Calculated properties

r²SCAN+rVV10 run on Bi3SCl7 (P3m1) finished: theoretical band gap = 2.83 eV
r²SCAN run on Ca3Ag3Au2 intermetallic (P-62m) finished: states at Fermi level with spin-orbit coupling = 0.32 per eV per atom
r²SCAN+rVV10 run on SiAs4Se8 (F-43m), temperature: 300 K finished: median free path (heat carriers) = 15 nm, median speed (heat carriers) = 1.5 km/s, median lifetime (heat carriers) = 8.3 ps
r²SCAN run on Ti3Ru4Zn intermetallic (P4/mmm) finished: resistivity times mean free path along worst axis = 12.2 ×10⁻¹⁶ Ω m²
r²SCAN run on MgAg6Zn5 intermetallic (Cmmm) finished: plasma frequency = 8.23 eV, rms Fermi velocity = 13.1 ×10⁵ m/s, resistivity times mean free path = 9.84 ×10⁻¹⁶ Ω m², lowest plasma frequency = 7.97 eV, highest plasma frequency = 8.65 eV, resistivity times mean free path along best axis = 9.09 ×10⁻¹⁶ Ω m²
r²SCAN+U shifted to the HSE06 gap run on Li4CrO4 (lithium chromium oxide) (Cmcm) finished: refractive index at long wavelengths = 1.80, electronic permittivity = 3.25, refractive index at 589 nm = 1.84, birefringence at long wavelengths = 0.082, birefringence at 589 nm = 0.094, Abbe number = 27
DFT-LDA run on CaSnTi2O6 (calcium tin titanium oxide) (Amm2) finished: volume = 12.1 Å³/atom
r²SCAN run on Na2PtF6 (sodium platinum fluoride) (P321) finished: mean phonon frequency (Na) = 195 cm-1, mean phonon frequency (Pt) = 188 cm-1, mean phonon frequency (F) = 317 cm-1
rVV10 run on Hf4Pt4BiSb3 (hafnium platinum bismuth antimonide) (Fmm2) finished: density of states within about 0.4 eV of the Fermi level = 0.646 states/eV per atom
GGA-PBEsol run on Hf2Sb (hafnium antimonide) (P4/nmm), (001) surface plane finished: work function = 3.35 eV
GGA-PBEsol run on Ti4SnC2Se (P-6m2), at 5 GPa finished: density of states within about 0.2 eV of the Fermi level = 0.416 states/eV per atom
r²SCAN run on CaCuZn3 intermetallic (Cmcm) finished: interband ε2 (0.5 eV) = 119, interband ε2 (0.75 eV) = 57, interband ε2 (1 eV) = 34, interband ε2 (1.25 eV) = 23, interband ε2 (1.5 eV) = 23, interband ε2 (2 eV) = 16
optB88-vdW run on TaSn2S2Se4 (P3m1), Cl_S (next to 3 Ta), 1/8 substitution (remark: doubtful: the average over energy may be far from the value at the Fermi level itself, and can even change the other way) finished: density of states within about 0.4 eV of the Fermi level = 0.241 states/eV per atom
r²SCAN run on amorphous Hf63La37 oxide (remark: a learned potential made the glass) finished: static dielectric constant = 21.7
r²SCAN+rVV10 run on K2Pa2Te5 (Cmce) finished: effective density of valence states at 300 K = 1.2e+20 per cm³, distance to the next valence band of its spin = 0.01 eV, distance to the valence top of the other spin = 0.50 eV
r²SCAN with HSE06 band edges run on zinc blende Ge0.5Si0.5 (F-43m), Co_Si, growth conditions most conducive to defect formation finished: formation energy with Fermi level at valence band top (charge +1) = 2.90 eV, formation energy with Fermi level at valence band top (charge 0) = 2.90 eV, formation energy with Fermi level at valence band top (charge -1) = 3.39 eV, formation energy with Fermi level at valence band top (charge -2) = 4.68 eV, formation energy with Fermi level at valence band top (charge -3) = 6.16 eV